Calculations on calcium silicon nitride (CaSiN2) [I-42d] with r²SCAN (remark: signs depend on the cell's orientation) yield a second-harmonic coefficient (d14) of 5.41 pm/V.
Calculations on WOCl4 [I4] with r²SCAN (remark: signs depend on the cell's orientation) yield a second-harmonic coefficient (d33) of -7.18 pm/V and a second-harmonic coefficient (d31) of -6.03 pm/V.
Calculations on Bi4Ti3O12 [Pc] with r²SCAN (remark: signs depend on the cell's orientation) yield a second-harmonic coefficient (d33) of 15.7 pm/V, a second-harmonic coefficient (d31) of 3.03 pm/V, a second-harmonic coefficient (d13) of -1.26 pm/V, a second-harmonic coefficient (d11) of -1.26 pm/V, a second-harmonic coefficient (d12) of 0.85 pm/V and a second-harmonic coefficient (d32) of 0.20 pm/V.
With r²SCAN, we obtain for W2SrBaO8 [I-4m2] (remark: signs depend on the cell's orientation) a second-harmonic coefficient (d31) of 0.09 pm/V.
Calculations on Ba3Ti3O6(BO3)2 [P-62m] with r²SCAN (remark: signs depend on the cell's orientation) yield a second-harmonic coefficient (d11) of -2.12 pm/V.
With r²SCAN, we obtain for W3Sr5O14 [Cc] (remark: signs depend on the cell's orientation) a second-harmonic coefficient (d11) of 1.30 pm/V, a second-harmonic coefficient (d12) of 0.63 pm/V, a second-harmonic coefficient (d13) of 0.22 pm/V, a second-harmonic coefficient (d32) of 0.03 pm/V, a second-harmonic coefficient (d31) of 0.03 pm/V and a second-harmonic coefficient (d33) of 0.01 pm/V.
Calculations on YCa2SbO6 [Pc] with r²SCAN (remark: signs depend on the cell's orientation) yield a second-harmonic coefficient (d11) of 1.20 pm/V, a second-harmonic coefficient (d32) of 1.17 pm/V, a second-harmonic coefficient (d31) of -0.88 pm/V, a second-harmonic coefficient (d12) of -0.65 pm/V, a second-harmonic coefficient (d13) of -0.51 pm/V and a second-harmonic coefficient (d33) of 0.07 pm/V.
Calculations on Ge2OF4 [Cc] with r²SCAN (remark: signs depend on the cell's orientation) yield a second-harmonic coefficient (d31) of -1.01 pm/V, a second-harmonic coefficient (d12) of -0.71 pm/V, a second-harmonic coefficient (d11) of 0.35 pm/V, a second-harmonic coefficient (d33) of 0.33 pm/V, a second-harmonic coefficient (d13) of 0.11 pm/V and a second-harmonic coefficient (d32) of 0.10 pm/V.